Computed values

Task: estimate the PET-MAD-S 1.6 (machine-learned potential) result for rhombohedral TiRuO3 (space group R3c, rhombohedral) (remark: doubtful: it relaxed to a cell whose proportions differ from the given one's by over 8%).
Answer: cell volume V (hexagonal axes) 309.6 Å³ and number of atoms in the cell 30

Task: estimate the SevenNet-l3i5 (machine-learned potential) result for monoclinic Mg4HfSnO8 (space group P2/m, monoclinic).
Answer: cell volume V 161.8 Å³ and number of formula units Z 1

Task: estimate the DFT-PBEsol result for orthorhombic CsPbBr3.
Answer: unit-cell volume (Z = 4) 734.7 Å³

Task: estimate the DFT-PBEsol result for orthorhombic Ba2MgS3 (space group Immm, orthorhombic).
Answer: volume of the unit cell 324.5 Å³, number of formula units Z 2 and volume per atom 27.04 Å³

Q: What does DFT-r2SCAN give for monoclinic Sc2PdGe3 (space group Cm, monoclinic)?
A: The unit cell volume (12 atoms) is 214.4 Å³ and the volume per atom is 17.87 Å³.

Q: What does DFT-r2SCAN give for monoclinic Ag2SbF8 (space group C2/m, monoclinic)?
A: The cell volume is 336.0 Å³, the number of formula units Z is 2 and the volume per atom is 15.27 Å³.

Q: What does WC give for ZrSiS (space group P4/nmm)?
A: The cell volume (6 atoms) is 99.70 Å³.

Task: estimate the MACE-MPA-0 (machine-learned potential) result for AlCu (space group Pm-3m).
Answer: volume of the conventional unit cell 26.45 Å³ and number of formula units Z 1